Calculated properties

Q: What does r2SCAN, quasi-harmonic to first order, at constant pressure, with the electrons' part, if any give for Cu$_2$SrS$_2$ in I4/mmm?
A: The heat capacity at constant pressure at 300 K (r2SCAN) is 125.5 J/(mol K).